Simulation summary

crystal & symmetry & theory & mean Bader charge (K) [e] & mean Bader charge (Ag) [e] & mean Bader charge (Mn) [e] & mean Bader charge (Br) [e] \\
\hline
K3Ag2MnBr9 & P-3m1 & r2SCAN+U+rVV10 & 0.89 & 0.65 & 1.37 & -0.59 \\